Simulation summary

zinc-blende MgS by r2SCAN + spin-orbit coupling → valence-band split-off energy 0.082 eV, hole-band spin splitting 0.00 meV, spin-splitting energy ΔE (CB) 0.00 meV